First-principles data

r²SCAN run on SrPd2In5 (space group Immm) finished: relative increase in electrical resistivity with temperature at 300 K = 0.34 % per K, electrical resistivity at 77 K = 3.2 micro-ohm cm, resistivity of a 8 nm nanowire along the most favorable of the three axes at 300 K = 34 micro-ohm cm, current-weighted electron mean free path at 300 K = 14 nm, Drude momentum relaxation time at 300 K = 14 fs, electronic contribution to the thermal conductivity at 300 K (Wiedemann–Franz law) = 48 W/mK
r²SCAN run on LaAlSi2 (space group P-3m1) finished: relative increase in electrical resistivity with temperature at 300 K = 0.40 % per K, electrical resistivity at 77 K = 3.4 micro-ohm cm, resistivity of a 8 nm nanowire along the most favorable of the three axes at 300 K = 35 micro-ohm cm, current-weighted electron mean free path at 300 K = 8.9 nm, Drude momentum relaxation time at 300 K = 12 fs, electronic contribution to the thermal conductivity at 300 K (Wiedemann–Franz law) = 25 W/mK
PBEsol + SOC run on Pd5HgAs (space group P4/mmm) finished: relative increase in electrical resistivity with temperature at 300 K = 0.35 % per K, electrical resistivity at 77 K = 1.7 micro-ohm cm, resistivity of a 8 nm nanowire along the most favorable of the three axes at 300 K = 24 micro-ohm cm, current-weighted electron mean free path at 300 K = 16 nm, Drude momentum relaxation time at 300 K = 22 fs, electronic contribution to the thermal conductivity at 300 K (Wiedemann–Franz law) = 81 W/mK
PBEsol + SOC run on Ta8W (space group I4/mmm) finished: relative increase in electrical resistivity with temperature at 300 K = 0.35 % per K, electrical resistivity at 77 K = 2.9 micro-ohm cm, resistivity of a 8 nm nanowire along the most favorable of the three axes at 300 K = 17 micro-ohm cm, current-weighted electron mean free path at 300 K = 4.0 nm, Drude momentum relaxation time at 300 K = 6.3 fs, electronic contribution to the thermal conductivity at 300 K (Wiedemann–Franz law) = 45 W/mK